Calculated properties

When YMgInSe₃ (#63) is calculated with r2SCAN+rVV10 shifted to the HSE06 gap, the na(589 nm) is 2.97, the nb(589 nm) is 3.01 and the refractive index for 589 nm light polarised parallel to the c-axis is 2.89.
We ran r2SCAN shifted to the HSE06 gap on wadeite-type Rb₂TiSi₃O₉ and found that its RI at 589 nm (polarization ⊥ c) is 1.72 and its refractive index for 589 nm light polarised parallel to the c-axis is 1.77.
When KRhTe₂ (#164) is calculated with r2SCAN+rVV10 shifted to the HSE06 gap, the RI at 589 nm (polarization ⊥ c) is 4.92 and the refractive index for 589 nm light polarised parallel to the c-axis is 2.91.
When Tm₂NpN₄ (#55) is calculated with r2SCAN shifted to the HSE06 gap, the na(589 nm) is 2.84, the nb(589 nm) is 2.90 and the refractive index for 589 nm light polarised parallel to the c-axis is 2.85.
We ran r2SCAN shifted to the HSE06 gap + SOC on LiAgHgI₄ (#82) and found that its RI at 589 nm (polarization ⊥ c) is 2.33 and its refractive index for 589 nm light polarised parallel to the c-axis is 2.35.
We ran r2SCAN+rVV10 shifted to the HSE06 gap on OsC₄O₄Cl₂ (#15) and found that its nb(589 nm) is 1.90, its refractive index at 589 nm for light polarized nearly perpendicular to the ab plane is 1.91 and its index of refraction at 8° to the a-axis for a wavelength of 589 nm is 1.95.
We ran r2SCAN+rVV10 shifted to the HSE06 gap on In3SeBr7 (P3m1) and found that its RI at 589 nm (polarization ⊥ c) is 2.24 and its refractive index for 589 nm light polarised parallel to the c-axis is 2.20.
When CaIn2I4 (C2/m) is calculated with r2SCAN+rVV10 shifted to the HSE06 gap, the index of refraction at 5° to the a-axis for a wavelength of 589 nm is 2.44, the nb(589 nm) is 2.44 and the refractive index at 589 nm for light polarized nearly perpendicular to the ab plane is 2.73.
We ran r2SCAN+rVV10 shifted to the HSE06 gap on C₂₄H₂₀Mn₃N₁₀O₁₀ (#2) and found that its index of refraction at 24° to the a-axis for a wavelength of 589 nm is 1.59, its n (λ = 589 nm, E at 34° to b) is 1.84 and its n (λ = 589 nm, E at 59° to c) is 2.06.
We ran r2SCAN+rVV10 shifted to the HSE06 gap on C₈H₁₂O₆P₂ (#14) and found that its n (λ = 589 nm, E at 48° to c) is 1.64, its nb(589 nm) is 1.67 and its index of refraction at 18° to the a-axis for a wavelength of 589 nm is 1.81.
We ran r2SCAN+rVV10 shifted to the HSE06 gap on C₆H₄CoN₄O₂ (#19) and found that its na(589 nm) is 1.73, its nb(589 nm) is 1.66 and its refractive index for 589 nm light polarised parallel to the c-axis is 2.06.
When Cs₂KNpO₅ (#71) is calculated with r2SCAN shifted to the HSE06 gap, the na(589 nm) is 1.92, the nb(589 nm) is 1.91 and the refractive index for 589 nm light polarised parallel to the c-axis is 1.94.